With DFT (r2SCAN), we obtain for orthorhombic AlC$_4$Sc$_3$ (Immm) a unit cell volume of 184.8 Å³ and a number of atoms in the cell of 16. Calculations on pyrochlore yttrium hafnate with hybrid DFT (HSE06) yield a unit cell volume of 1141 Å³, a number of formula units Z of 8 and a volume per atom of 12.97 Å³.